According to r²SCAN+rVV10, Ba3ScUS6 (#167) has an electrons per atom (filled shells, Ba 5p) of 6.0, a band centre from the valence band top (filled shells, Ba 5p) of -13.85 eV, an electrons per atom (filled shells, Sc 3d) of 1.7, an electrons per atom (filled shells, U 6d) of 2.2, an electrons per atom (filled shells, U 5f) of 3.1 and a band centre from the valence band top (filled shells, U 5f) of -0.51 eV.
At the HISS level, a (110)-oriented half-Heusler TiNiSb surface (6.2 Å film) shows a density of states within about 0.2 eV of the Fermi level of 0.523 states/eV per atom.
According to r²SCAN+U, RbCeSn2Cl8 (#12) has an other spins edge below the valence band top of 0.76 eV and an other spins edge above the conduction band bottom of 0.78 eV.
At the r²SCAN+rVV10 level, Rb2CrTiS4 (#70) shows an electron density of states mass of 1.9 m_e, an effective density of conduction states at 300 K of 6.4e+19 per cm³, a distance to the next conduction band of its spin of 0.15 eV, a distance to the conduction bottom of the other spin of 0.40 eV, a hole mass of 6.6 m_e and a hole density of states mass of 5.9 m_e.
At the r2SCAN level, Y12Cu6Bi (#204) shows a field gradient Vzz (Y) of -5.34 ×10²¹ V/m², a field gradient's asymmetry (Y) of 0.52, a field gradient Vzz (Cu) of 5.60 ×10²¹ V/m², a field gradient's asymmetry (Cu) of 0.78, a quadrupole coupling size (Cu) of 29.8 MHz and a highest NQR line (Cu) of 16.3 MHz.
At the r²SCAN+rVV10 with HSE06 band edges level, a cubic BP(110)/hexagonal InGaO3(10-12) junction shows a valence offset (film less substrate) of 2.83 eV and a conduction offset (film less substrate) of 1.49 eV.
At the PBEsol+DMFT level, TiAlB4 (#191) (-3% biaxial strain in the (11-20) plane) shows a largest lasting moment of a d shell in the paramagnet of 0.068 μB, a largest instantaneous moment of a d shell of 1.558 μB and a mass enhancement of the quasiparticles of 1.058.
At the r²SCAN shifted to the HSE06 gap level, Y3AgGeS7 (#173) shows an onset of direct absorption at 1 per μm of 3.25 eV, a calculated onset above band gap of 0.30 eV, an onset of direct absorption at 10 per μm of 3.68 eV, a direct absorption at 589 nm of 0.00 per μm and an efficiency of an ideal solar cell 0.5 μm thick by direct absorption of 2.4 %.